Ti₃Cr₅ (space group Im3̄m) | PBEsol+SOC (remark: doubtful; another spin order may be lower) | total magnetic moment 2.27 μB/formula unit
MnAlO₃ (space group P1̄) | r2SCAN+U | total magnetic moment 0.00 μB/formula unit